r2SCAN+rVV10 run on a-Ta-Si-O (cation ratio Ta:Si = 84:16) (remark: a learned potential made the glass; this method failed its lab check; its conductivities tend to be low) finished: κAF(100 K) = 0.338 W/m·K, κAF(150 K) = 0.446 W/m·K, κAF(200 K) = 0.522 W/m·K, κAF(250 K) = 0.578 W/m·K, κAF(400 K) = 0.679 W/m·K, κAF(500 K) = 0.715 W/m·K
HSE06 hybrid DFT run on Mg6GeO8 [Fm-3m, #225], hydrogen interstitial defect finished: E(+/−) - E_VBM = 5.19 eV, E_CBM - E(+/−) = 0.99 eV
r2SCAN meta-GGA run on AgZr2(PO4)3 [R-3c] finished: E_f = -2.75 eV per atom
GGA-PBEsol run on Ti5Ta [P-1, #2] finished: bulk modulus = 125 GPa
r2SCAN meta-GGA run on Sc4Hf3O12(112) surface [P-1, #2] finished: valence band maximum below the vacuum level = 6.75 eV
r2SCAN+rVV10 run on Os (0001) on top of Al2O3 (100) (β-gallia structure) finished: equilibrium interfacial distance d0 = 2.38 Å
r2SCAN meta-GGA run on Sr2Ru2Ga3 [C2/m] finished: average Sr Bader charge = 1.29 e, average Ru Bader charge = -1.06 e, average Ga Bader charge = -0.16 e
r2SCAN meta-GGA run on LaHTe(11-22) surface [P-6m2, #187] finished: valence band maximum below the vacuum level = 4.63 eV
r2SCAN meta-GGA run on BaCaGe [Pnma, #62] finished: average Bader volume per Ba atom = 32.3 Å3, average Bader volume per Ca atom = 16.8 Å3, average Bader volume per Ge atom = 51.0 Å3
r2SCAN meta-GGA run on TiMnRuAl [F-43m] finished: magnetic moment per atom = 0.00 μB/atom
HSE06+D3(BJ) run on Ti2PSe2, 2D form finished: WF = 5.34 eV
r2SCAN+rVV10 run on Cs2US4 [I4/mmm] finished: NN U–S separation = 2.45 Å, NN Cs–S separation = 3.56 Å
r2SCAN meta-GGA run on Li2InBiBr6 [R-3, #148] (remark: without LO-TO splitting) finished: highest optical phonon frequency at Γ = 242 cm^-1
HSE06 hybrid DFT run on Ba3Cu2O5(001) surface [Immm, #71], BaO termination above CuO, from the bulk band edges finished: valence band maximum below the vacuum level = 3.26 eV
r2SCAN meta-GGA run on Hf2InN [R-3m, #166] finished: lowest ω_opt(Γ) (< 0 if imaginary) = 83.15 cm^-1
r2SCAN meta-GGA run on MgNb2S4 [Pnnm, #58], evaluated at temperature T = 300 K finished: median group velocity vg of the heat carriers in the most thermally resistive direction = 2.1 km s⁻¹, median relaxation time τ of the heat carriers in the most thermally resistive direction = 20 ps
r2SCAN+U+rVV10 run on K2NaCrBr6 [P21/c, #14] finished: mean Cr spin magnetic moment including the spin polarization it induces = 3 μB
r2SCAN meta-GGA run on Fe2Pt2Cu3 [C2/m, #12] finished: plasma energy = 5.35 eV, root-mean-square Fermi velocity = 5.62 ×10⁵ m/s, interconnect figure of merit ρλ = 11.7 ×10⁻¹⁶ Ω m², ħω_p,min = 5.24 eV, max. plasma freq. = 5.42 eV, product of bulk resistivity and mean free path (ρ0λ) along the optimal axis = 11.0 ×10⁻¹⁶ Ω m²
r2SCAN meta-GGA run on SrPd6Sb4 [P-6m2, #187] (remark: metallic, and in good metals electrons carry most of the heat) finished: ratio of bulk to shear moduli (K/G) = 3.93, vl = 4.04 km s⁻¹, transverse elastic wave velocity vt = 1.76 km s⁻¹, average sound velocity = 1.99 km s⁻¹, T_Debye = 219 K, κph,min = 0.57 W/m·K
r2SCAN+rVV10 run on C7H11NO3S [Cc, #9] finished: EFG tensor eigenvalue Vzz for N = -11.3 ×10²¹ V/m², asymmetry parameter η of the N EFG tensor = 0.11, absolute value of the nuclear quadrupole coupling constant of nitrogen = 5.58 MHz, highest nuclear quadrupole resonance frequency of nitrogen = 4.34 MHz, EFG tensor eigenvalue Vzz for S = -3.48 ×10²¹ V/m², asymmetry parameter η of the S EFG tensor = 0.97
r2SCAN meta-GGA run on BaPt4As6 [C2/c, #15], evaluated at temperature T = 300 K finished: median mean free path Λ of thermal energy carriers = 99 nm, median phonon group velocity (heat-carrying modes) = 2.1 km s⁻¹, median lifetime of heat-carrying phonons = 39 ps
HSE06 hybrid DFT run on Y6AlGaC2 [Fm-3m, #225] finished: arithmetic mean of the Voigt and Reuss shear moduli = 73.25 GPa, Hill-averaged Young's modulus = 170.6 GPa, elastic stiffness constant C11 = 192.0 GPa, elastic stiffness constant C12 = 31.07 GPa, elastic stiffness constant C44 = 68.79 GPa, maximum zone-centre phonon frequency ω_max of the modelled cell = 515.0 cm^-1
GGA-PBEsol run on stannite Ag2ZnGeS4 finished: bulk modulus = 70 GPa
HSE06 with spin–orbit coupling run on ordered In0.5Al0.5Se [C2/c, #15], holes in the valence band finished: S (600 K, doping 1e+18 cm⁻³) = 515 μV/K, S (600 K, doping 1e+19 cm⁻³) = 341 μV/K, S (600 K, doping 1e+20 cm⁻³) = 161 μV/K, S (600 K, doping 1e+21 cm⁻³) = 58 μV/K
r2SCAN+rVV10 run on amorphous Sb43Ge24Se26Te7 (remark: a learned potential made the glass; its conductivities tend to be high) finished: minimum thermal conductivity κ_min at 300 K from the Cahill model = 0.32 W/m·K, high-temperature amorphous limit of thermal conductivity (Cahill–Pohl) = 0.33 W/m·K, longitudinal speed of sound = 2.64 km s⁻¹, S-wave velocity = 1.49 km s⁻¹
HISS run on Ta2Cu [P21/m, #11] finished: lowest ω_opt(Γ) (< 0 if imaginary) = 69.34 cm^-1
r2SCAN with spin–orbit coupling run on KNbO2F2 [P21/m, #11] finished: spin-splitting energy ΔE (VB) = 0.00 meV, spin-splitting parameter α of the valence band = 0.00 eV Å, CB spin splitting = 0.00 meV, spin-splitting strength α in the conduction band = 0.00 eV Å
r2SCAN+U run on NaVMo2O8 [C2/m, #12] finished: NN Mo–O separation = 1.71 Å, NN V–O separation = 1.99 Å, NN Na–O separation = 2.43 Å
r2SCAN meta-GGA run on RbLiZn2O3 [P42/mnm, #136] finished: electron DOS effective mass = 0.34 m₀, NC (300 K) = 5e+18 per cm³, gap to the next-higher conduction band = 1.24 eV, effective mass of holes = 3.9 m₀, m*_DOS,h = 6.1 m₀, Nv at 300 K = 3.7e+20 per cm³
r2SCAN+U run on MnO2 [Pa-3, #205] finished: magnetic moment per atom = 0.00 μB/atom
r2SCAN meta-GGA run on FeMnCo2Ni8 [P-31m, #162] finished: E_f = -0.04 eV per atom
r2SCAN with spin–orbit coupling run on Ca2NBr [R-3m, #166], mobile electrons finished: peak relaxation-time-normalized power factor at 300 K = 12 ×10¹⁰ W/(m K² s), peak relaxation-time-normalized power factor at 600 K = 32 ×10¹⁰ W/(m K² s), peak relaxation-time-normalized power factor at 900 K = 55 ×10¹⁰ W/(m K² s)